DFT results

Calculations on tetragonal LaAgSb₂ in P4/nmm with r2SCAN+rVV10 yield a wavelength of the dip in reflectivity of 570 nm and a reflectance at the dip of 43 %.

With r2SCAN+D3(BJ), we obtain for a neutral missing In atom (VIn) (site 2 of 7) in monoclinic In₇GaAs₆Sb₂ in Pm (relative to the pure elements, supercell of 32 atoms) (remark: doubtful) a formation energy E_f of 2.81 eV.

With r2SCAN+rVV10 with HSE06 band edges, we obtain for B1 LiF (100) grown on ReO3-type ScF₃ (110), coincidence cell 2 a ΔE_v (LiF relative to ScF₃) of -0.313 eV and a ΔE_c (LiF relative to ScF₃) of 2.74 eV.

With DFT (PBEsol), we obtain for orthorhombic W₂Ru₅Al in Amm2 a bulk elastic modulus of 305 GPa.

Calculations on tetragonal Ca₄CuGa in I422 with r2SCAN meta-GGA yield an electric field gradient V_zz at Ca of 2.63 ×10²¹ V/m², a (V_xx − V_yy)/V_zz at the Ca site of 0.78, an unsigned quadrupole coupling constant (QCC) of Ca of 2.59 MHz, a highest Ca NQR frequency of 0.520 MHz, an electric field gradient V_zz at Cu of -1.74 ×10²¹ V/m² and a (V_xx − V_yy)/V_zz at the Cu site of 0.00.

With r2SCAN meta-GGA, we obtain for monoclinic Ta₆NbMo₂ in C2/m an optical absorption per unit volume of a small spherical particle in water between 400 and 700 nm of 13 μm²/μm³ and an optical absorption per unit volume of a small spherical particle in water between 700 and 1350 nm of 4.6 μm²/μm³.

With r2SCAN with HSE06 band edges, we obtain for an O self-interstitial (Oᵢ) in inverse spinel Mg₂SnO₄ in Imma (remark: further charges may be stable) a ZPL position for electron capture by a center of charge +1 of 2.97 eV, a lattice reorganization energy λ (e⁻ capture, initial q = +1) of 1.15 eV, a mean energy of the phonons coupled to electron capture by a center of charge +1 of 82 meV, a classical NMP barrier (e⁻ capture, initial charge state +1) of 0.73 eV, a free-to-bound emission peak (radiative electron capture, initial q = +1) of 1.83 eV and an emission FWHM at 300 K for electron capture in charge state +1 of 0.75 eV.

Calculations on orthorhombic VPdB in Cmcm with r2SCAN meta-GGA yield an unsigned quadrupole coupling constant (QCC) of Pd of 60.8 MHz, a highest Pd NQR frequency of 18.2 MHz, an electric field gradient V_zz at B of 0.16 ×10²¹ V/m², a (V_xx − V_yy)/V_zz at the B site of 0.68, an unsigned quadrupole coupling constant (QCC) of B of 0.152 MHz and a highest B NQR frequency of 0.082 MHz.

With HSE06 with spin-orbit coupling where it matters, at 300 K, we obtain for 2H-MoSe2 in P63/mmc a m*_DOS,e (HSE06) of 1.79 m_0.

With r2SCAN+U, we obtain for monoclinic BiMnF₅ in C2/c an E above hull of 60 meV atom⁻¹, a calculated density of 6.49 g/cm³ and a formation energy with SOC of -2.623 eV/atom.

Calculations on BaLa2ZnO5 in I4/mcm with r2SCAN meta-GGA yield an n-type DOS effective mass of 1.1 m_0, an effective density of states in the conduction band at 300 K of 2.8e+19 cm⁻³, a splitting between the lowest and second-lowest conduction bands of 0.93 eV, an effective hole mass of 1.5 m_0, a density of states effective mass of holes of 2.4 m_0 and a valence-band effective DOS at 300 K of 9.6e+19 cm⁻³.

Calculations on cubic Y₄ON₃ in Pm-3m with r2SCAN meta-GGA yield a ⟨q_Bader⟩(Y) of 1.90 e, a ⟨q_Bader⟩(O) of -1.55 e and a ⟨q_Bader⟩(N) of -2.01 e.

Calculations on Cu3Fe(PO4)4 in Pm with r2SCAN+U yield an average volume per atom of 12.4 A^3/atom.

With r2SCAN+rVV10, we obtain for monoclinic C₂HO₂Br₃ in C2/c an effective mass of electrons of 3.60 m_0.

Calculations on tetragonal CH₃NdO₇S in P4₁ with r2SCAN+rVV10 yield a B/G ratio of 1.72, a longitudinal wave velocity of 4.72 km/s, a transverse acoustic velocity of 2.70 km/s, a v_m of 3.00 km/s, a Θ_D of 408 K and a glass limit of κ_lat of 1.2 W/m·K.

With HSE03, we obtain for cubic Hf₄N in Pm-3m a wavenumber of the lowest-lying optical phonon at the Brillouin zone centre (negative if imaginary) of 91.18 cm^-1.

With HSE06 hybrid DFT, we obtain for I vacancy in Rb2K2OI2 in I4/mmm a (+1/0) level relative to the valence band maximum of 1.22 eV, a (+1/0) level's depth below the conduction band minimum of 1.22 eV, a (0/−1) level relative to the valence band maximum of 2.35 eV and a (0/−1) level's depth below the conduction band minimum of 0.09 eV.

With r2SCAN meta-GGA, we obtain for tetragonal La₂Rh₄ZnAs₃ in P-4m2 a N(E_F) of 0.53 per eV per atom.

With r2SCAN+U, we obtain for trigonal MgMnTeO₆ in P-31c a net magnetization of 0.00 μB per atom.

Calculations on tetragonal Ti₂AgCu in P4mm (in the unit cell of Hf₂AgCu) with HSE06 hybrid DFT yield a wavenumber of the lowest-lying optical phonon at the Brillouin zone centre (negative if imaginary) of 105.7 cm^-1.

Calculations on PdCr2O6 in Pnnm with r2SCAN+U yield an electric field gradient V_zz at Cr of -5.28 ×10²¹ V/m², a (V_xx − V_yy)/V_zz at the Cr site of 0.86, an unsigned quadrupole coupling constant (QCC) of Cr of 19.2 MHz and a highest Cr NQR frequency of 10.7 MHz.

Calculations on rhombohedral Ge₅SSe₂Te₂ in R3m (biaxially strained by +2% in the (0001) plane, cell otherwise fixed) with HSE06 hybrid DFT yield a calculated minimum direct energy gap of 0.947 eV, an E_strained − E_unstrained of 7.361 meV atom⁻¹ and an average in-plane stress (tensile positive) of 2.317 GPa.

Calculations on KH2PO2 in C2/c with r2SCAN meta-GGA yield an ω_max of 2376 cm^-1, a highest LO phonon frequency at Γ of 2376 cm^-1, a mean phonon frequency of 695 cm^-1, a Debye temp. (from avg. phonon frequency) of 1333 K, a widest phononic band gap of 1092 cm^-1 and an E_ZPE of 129.2 meV atom⁻¹.

Calculations on monoclinic Bi₂O₂Se in C2/c with HSE06 + SOC yield an intrinsic charge-carrier density (n_i, 900 K) of 3e+16 cm⁻³.